Simulation summary

Co$_{2}$PdRh (space group P4/mmm) / DFT (r2SCAN) / EFG tensor eigenvalue V$_{zz}$ for Co: 2.88 ×10²¹ V/m² / asymmetry parameter of the electric field gradient at Co: 0.00 / size of the Co NMR quadrupolar coupling C$_{Q}$: 29.3 MHz / maximum cobalt nuclear quadrupole resonance (NQR) frequency: 6.27 MHz / EFG tensor eigenvalue V$_{zz}$ for Rh: 0.23 ×10²¹ V/m² / asymmetry parameter of the electric field gradient at Rh: 0.00
wurtzite-stannite Cu$_{2}$HgS$_{4}$Si / HSE06+SOC / intrinsic Seebeck coefficient at 900 K with DOS scattering: -908 uV/K
Ag$_{2}$Se (space group Pnma) / PET-OMAD-S (machine-learned potential) / Debye temperature Θ$_{D}$ from the average sound velocity: 172.6 K; vs experiment: Ag2Se (P212121): Debye temperature = 141 K (298 K)
Br$_{2}$Ca$_{2}$O$_{2}$ (space group C2/m) / r2SCAN+rVV10 / m$_{e}$*: 1.40 m_0